Computed values

formula  space group  system  functional  remark  result
triclinic AsI3F6  P-1, #2  -  r2SCAN + SOC  -  VB spin splitting 0.00 meV; spin-splitting coefficient αVB 0.00 eV Å; spin-splitting energy ΔE (CB) 0.00 meV; spin-splitting parameter α of the conduction band 0.00 eV Å
triclinic ordered Sb2Se2.25S0.75  P-1, #2  holes  r2SCAN + SOC  The undoped crystal's own electrons and holes change the coefficient by 10 μV/K or more up to 10¹⁸ per cm³ at 900 K, and the second set's often at heavier doping and lower temperature too. Those values hang on the gap, and on giving electrons and holes the same relaxation time. r2SCAN usually makes a gap too narrow. In the DFT code and without spin-orbit coupling, HSE06 gives these bands a gap of 1.48 eV  Seebeck coefficient (1e+18 cm⁻³ doping, 600 K) 667 μV K⁻¹; Seebeck coefficient (1e+19 cm⁻³ doping, 600 K) 469 μV K⁻¹; Seebeck coefficient (1e+20 cm⁻³ doping, 600 K) 272 μV K⁻¹; Seebeck coefficient (1e+21 cm⁻³ doping, 600 K) 90 μV K⁻¹
monoclinic Ba8Nb7ReO28  Cm, #8  -  r²SCAN  the magnetic order is undecided  net magnetic moment μ 0.0 Bohr magnetons per atom
cubic TaRu2Ti  Fm-3m, #225  -  r²SCAN  -  C44 93.64 GPa; polycrystalline Poisson's ratio ν (Hill average) 0.346; polycrystalline longitudinal sound velocity 5.558 km/s; vt (polycrystal) 2.698 km/s; elastic Debye temperature θD 364.9 K
trigonal PtSiSb2  P3_1, #144  -  r2SCAN+rVV10  -  volume per atom 23 Å^3/atom
cubic La2CoScO6  Fm-3m, #225  -  r2SCAN+U  -  bulk modulus B0 197 GPa
tetragonal HfSiSe4  I4_1/amd, #141  -  GGA-PBEsol  doubtful  ⟨ε∞⟩ 11.64; polarization-averaged long-wavelength refractive index 3.411
monoclinic RaSi5PN9  Cc, #9  interstitial Cl  r2SCAN, against HSE06's band edges  -  donor ionization energy ΔED from the conduction band edge 2.80 eV; distance of the deepest charge transition level from the closer band edge 2.54 eV; acceptor ionization energy ΔEA from the valence band edge 2.54 eV
tetragonal PuNTe  P4/nmm, #129  -  PBEsol+SOC  -  net magnetic moment μ 1.0 Bohr magnetons per atom
ZrTiO4  P21212  -  r²SCAN  -  Kurtz–Perry effective second-harmonic generation coefficient dKP 2.07 pm/V; max. d_SHG (all polarizations parallel) 2.83 pm/V; Miller δ 0.021 pm/V
LaNi3AuGa  P2/m  -  r²SCAN  -  Ga quadrupolar coupling constant CQ (absolute value) 33.7 MHz; highest NQR transition frequency for Ga 17.1 MHz
NbO(AsO4)  P212121  -  r²SCAN  -  modulus of rigidity 42.5 GPa; E-modulus 101 GPa
monoclinic CdGePSb  Cc, #9  P1 order with 67% unlike pairs  MACE-MPA-0+D3(BJ) (machine-learned potential)  -  volume per atom 26 Å^3/atom
orthorhombic CaNiC2  Amm2, #38  -  r²SCAN  -  Ni quadrupolar coupling constant CQ (absolute value) 43.9 MHz; highest NQR transition frequency for Ni 22.0 MHz; zz component of the C electric-field-gradient tensor in its principal axis system -4.14 ×10²¹ V/m²; electric field gradient asymmetry η at the carbon nucleus 0.65
tetragonal Zr2TiRu3  P4/mmm, #123  -  r²SCAN  -  modulus of rigidity 92.6 GPa; E-modulus 241 GPa; Poisson's coefficient ν 0.30; ρ 9.03 g/cm3; bulk modulus of elasticity 202 GPa; universal anisotropy index A^U 0.48
monoclinic Na2PuSbS4  P2/m, #10  -  HSE  -  theoretical direct band gap 2.13 eV
tetragonal HgInGaTe4  I-4, #82  -  PET-OMat-S (machine-learned potential)  -  ΔHf -0.3 eV per atom
orthorhombic LiVO2(TeO3)  P2_12_12_1, #19  -  r²SCAN  -  Bader partial charge averaged over Li sites 0.91 e; Bader partial charge averaged over V sites 2.29 e; Bader partial charge averaged over Te sites 2.46 e; Bader partial charge averaged over O sites -1.13 e
monoclinic SrSc2F8  C2/m, #12  S replacing F, site 4g at 0 0.26 0  r2SCAN with HSE06 band edges  further charges may be stable  zero-phonon line for hole capture in charge state -1 4.40 eV; relaxation energy for hole capture in charge state -1 1.42 eV; average phonon energy ⟨ħω⟩ for hole trapping at a defect of charge -1 48 meV; lower bound on the HR factor for hole capture at charge -1 29.9; classical activation energy for non-radiative capture of a hole by the defect with charge -1 1.56 eV; luminescence band maximum for radiative capture of a hole by the defect with charge -1 2.98 eV
Ga7BN8  Cm  N 1s core level  HSE  -  binding energy relative to the valence band maximum 394.79 eV
orthorhombic BaCaMo4O8  Amm2, #38  +3.6% uniaxial strain along [001], other dimensions held  r²SCAN  -  average nearest-neighbor distance 2.135 Å; minimum first-shell coordination distance d_min of Ca 2.398 Å; largest Ca–ligand distance in the first coordination shell 2.639 Å
Ir3Ga4  R-3m  -  r²SCAN  -  interband imaginary permittivity ε″ at 0.5 eV 34; interband imaginary permittivity ε″ at 0.75 eV 33; interband imaginary permittivity ε″ at 1 eV 31; interband imaginary permittivity ε″ at 1.25 eV 25; interband imaginary permittivity ε″ at 1.5 eV 19; interband imaginary permittivity ε″ at 2 eV 16
hexagonal Zr4BiSbAs2  P-6m2, #187  -  r²SCAN  metallic, and in good metals electrons carry most of the heat  bulk-to-shear modulus ratio 1.79; longitudinal wave velocity 4.99 km/s; transverse sound velocity 2.83 km/s; average speed of sound 3.14 km/s; Debye temp. 330 K; theoretical minimum κL 0.74 W m-1 K-1
TaPdCu  P-6m2  on the lattice of TaNiCu  LDA  -  average DOS within approximately ±0.2 eV of the Fermi level 0.545 states/eV per atom; avg. Fermi velocity vF 5.538 10⁵ m/s
orthorhombic Ir5Pt  Cmmm, #65  -  GGA-PBEsol  -  lowest ω_opt(Γ) (< 0 if imaginary) 114.7 cm⁻¹
monoclinic Gd2SiO5  C2/c, #15  -  r²SCAN  -  ΔHf -3.6 eV per atom
wurtzite ZnS  P63mc  -  r²SCAN  -  electron Fröhlich coupling constant 0.534; electron-polaron binding energy Eb 23 meV; electron polaron effective mass 0.22 m_e; valence-band Fröhlich constant 1.11; polaron binding energy Ep (holes) 48 meV; hole-polaron mass m_pol 1.2 m_e
orthorhombic Ba5P2OS  Cmc2_1, #36  -  r2SCAN+rVV10 and r2SCAN  -  wavenumber ν̃ of the most intense IR line 145 cm⁻¹; highest infrared intensity among the vibrational modes 883 km/mol; ΣI_IR 5294 km/mol; highest polar longitudinal optical phonon frequency 378 cm⁻¹
monoclinic ZrO2  P2_1/c, #14  interstitial F paired with Ca replacing Zr  HSE  Ca_Zr–F_i(-1) can rearrange into a lower defect; the host may rearrange around Ca_Zr–F_i(-1); Ca_Zr–F_i can rearrange into a lower defect  defect magnetic moment μ in the q = -1 state 0 μB
ScCuZn2  Fm-3m  -  r²SCAN  -  volume-normalised absorption cross-section of a small spherical particle in water over 400–700 nm 21 μm²/μm³; volume-normalised absorption cross-section of a small spherical particle in water over 700–1350 nm 6.0 μm²/μm³
monoclinic CsK2RbAu2P2  Pm, #6  +1% biaxial strain in the (001) plane  GGA-PBEsol  -  lowest ω_opt(Γ) (< 0 if imaginary) 37.58 cm⁻¹
HfTiRh6In4  Amm2  +2% biaxial strain in the (001) plane, other dimensions held  GGA-PBEsol  -  average DOS within approximately ±0.4 eV of the Fermi level 0.480 states/eV per atom; E_strained − E_unstrained 14.19 meV atom⁻¹; average in-plane stress (σxx + σyy)/2 (tensile > 0) 7.014 GPa